{"compound": "MnTe", "space_group": "P6₃/mmc", "method": "LDA", "conventional cell volume (Z = 2) [Å³]": 69.08, "volume per atom [Å³]": 17.27}
{"compound": "ordered Hg₀.₂₅Zn₀.₇₅Te", "space_group": "Cm", "method": "PBEsol", "conventional cell volume (16 atoms) [Å³]": 471.4, "volume per atom [Å³]": 29.46}
{"compound": "BiSbS₃", "space_group": "Cm", "method": "PBE+D3(BJ)", "unit-cell volume [Å³]": 738.2, "number of atoms in the cell": 30, "volume per atom [Å³]": 24.61}
{"compound": "Dy₃Mg₈", "space_group": "R3̄m", "method": "r²SCAN+rVV10", "unit cell volume (hexagonal axes) [Å³]": 807.2, "number of formula units Z": 3}
{"compound": "Ni2NbAl", "space_group": "Fm-3m", "method": "PBE", "unit cell volume [Å³]": 215.5, "number of atoms in the cell": 16}
{"compound": "NaCdP", "space_group": "P6₃mc", "method": "r²SCAN+rVV10", "unit-cell volume (6 atoms) [Å³]": 120.8, "volume per atom [Å³]": 20.14}
{"compound": "hexagonal-diamond Ge", "method": "PBE", "unit-cell volume [Å³]": 95.28, "number of atoms in the cell": 4, "volume per atom [Å³]": 23.82}
{"compound": "KRhO3", "space_group": "Pm-3m", "method": "r2SCAN", "volume of the conventional unit cell (5 atoms) [Å³]": 60.05}
{"compound": "YTe3", "space_group": "Cmcm", "method": "rev-vdW-DF2", "cell volume V [Å³]": 479.0, "number of formula units Z": 4}
{"compound": "MnCo3", "space_group": "Pmmm", "method": "PET-OMat-S (machine-learned potential)", "unit cell volume [Å³]": 43.10, "number of atoms in the cell": 4}
{"compound": "TiNb₂Mn", "space_group": "Immm", "method": "LDA", "unit cell volume (Z = 2) [Å³]": 120.6}
{"compound": "LiZrPdAl", "space_group": "F4̄3m", "method": "WC", "unit cell volume (16 atoms) [Å³]": 252.4, "volume per atom [Å³]": 15.78}
{"compound": "LiBH₄", "space_group": "F4̄3m", "method": "rev-vdW-DF2", "conventional cell volume [Å³]": 198.0, "number of formula units Z": 4, "volume per atom [Å³]": 8.250}
{"compound": "C12H10Br2CdN4S2", "space_group": "C2/c", "method": "r²SCAN+rVV10", "unit-cell volume [Å³]": 1517, "number of formula units Z": 4}
{"compound": "Cu₂PoO₄", "space_group": "I4₁/a", "method": "r2SCAN", "conventional cell volume [Å³]": 315.3, "number of formula units Z": 4}
{"compound": "CaLu2HfO6", "space_group": "P-1", "method": "r2SCAN", "unit cell volume [Å³]": 257.4, "number of formula units Z": 2}
{"compound": "Nb2N", "space_group": "P-3m1", "method": "r2SCAN", "unit cell volume [Å³]": 41.07, "number of atoms in the cell": 3}
{"compound": "Pb₄HgF₁₀", "space_group": "R3̄m", "method": "r2SCAN", "unit-cell volume (hexagonal axes, Z = 3) [Å³]": 750.6, "volume per atom [Å³]": 16.68}
{"compound": "CsKNa₂Te₂", "space_group": "P3̄m1", "method": "HSE06", "volume of the unit cell [Å³]": 227.1, "number of formula units Z": 1}
{"compound": "CsRb₃AuBr₃", "space_group": "Amm2", "method": "BEEF-vdW", "unit cell volume [Å³]": 755.0, "number of formula units Z": 2}
{"compound": "In₂Ga₂P₂SbAs", "space_group": "P2", "method": "vdW-DF3-opt2", "conventional cell volume [Å³]": 207.7, "number of formula units Z": 1}
{"compound": "YIn₃N₄", "space_group": "Cmmm", "method": "revTPSS", "unit cell volume [Å³]": 211.9, "number of atoms in the cell": 16}
{"compound": "MoCu₃", "space_group": "P6₃/mmc", "method": "EAM (force field)", "conventional cell volume [Å³]": 103.0, "number of formula units Z": 2, "volume per atom [Å³]": 12.87}
{"compound": "CsAgPaSbSe₂", "space_group": "Cmcm", "method": "r2SCAN", "unit cell volume (Z = 4) [Å³]": 792.0}